| Crystal | Symmetry | Case | Functional | Remark | Result |
|---|---|---|---|---|---|
| Ta2WAu | Cmmm, #65 | - | DFT-r2SCAN | - | bare plasma frequency ωpl 5.44 eV; root-mean-square Fermi velocity 6.30 ×10⁵ m/s; product of resistivity and mean free path 11.6 ×10⁻¹⁶ Ω m²; minimum unscreened plasma frequency 3.90 eV; plasma frequency along the direction where it is highest 6.17 eV; product of bulk resistivity and mean free path (ρ0λ) along the optimal axis 9.46 ×10⁻¹⁶ Ω m² |
| Na2ZnSiTe4 (1 0 0) surface | I-42m, #121 | - | r2SCAN+rVV10 | - | surface energy 0.29 J/m² |
| Ba4AgCuO6 | Cmcm, #63 | - | DFT-r2SCAN | - | C11 174 GPa; C12 62.0 GPa; C13 56.3 GPa; C22 123 GPa; C23 51.3 GPa; C33 115 GPa |
| AgInSnS4 | Imma | - | r2SCAN + spin-orbit coupling | The undoped crystal's own electrons and holes change the coefficient by 10 μV/K or more up to 10¹⁹ per cm³ at 900 K, and the second set's often at heavier doping and lower temperature too. Those values hang on the gap, and on giving electrons and holes the same relaxation time. r2SCAN usually makes a gap too narrow. HSE06 gives these bands a gap of 1.45 eV | undoped electrical conductivity over relaxation time at 600 K 0.0013 ×10¹⁸ per Ω m s; undoped electrical conductivity over relaxation time at 900 K 0.046 ×10¹⁸ per Ω m s |
| bcc tungsten(110) deposited on orthorhombic arsenic pentoxide (110) | - | - | r2SCAN+rVV10 with HSE06 band edges | this method failed a lab check: a barrier's change between two metals on one substrate | Schottky barrier to the conduction band 0.179 eV; Schottky barrier to the valence band 3.61 eV |
| VIr3/CdZnTe2(110) stack | - | - | DFT-r2SCAN | - | interfacial energy 1.44 J/m² |
| NaCl-type strontium sulfide | - | missing S atom | r2SCAN+rVV10 with HSE06 band edges | further charges may be stable | 300 K emission peak width (FWHM) for capture of a CBM electron by the +2 charge state 0.38 eV |
| ZrCrCo4 | F-43m | - | DFT-r2SCAN | - | L* (CIELAB colour) 82; a* value -2; colour coordinate b* 3; C* 3 |